Computed values

Calculations on cubic SrAcGaTiO$_{6}$ (F-43m) (gap: own, wavelength: 266, thickness: 500) with r²SCAN with independent particles and PBE0's gap, at long wavelengths yield a long-wave refractive index by independent particles of 2.04 and a long-wave birefringence by independent particles of 0.000.